Computed values

Br3ClGeRb2 (Immm) / PET-MAD-S 1.6 (machine-learned potential) / volume of the conventional unit cell (14 atoms) 491.1 Å³
Ag3Ni3Sn2 (P-6m2) / HSE06 / volume of the conventional unit cell (Z = 1) 125.9 Å³ / volume per atom 15.74 Å³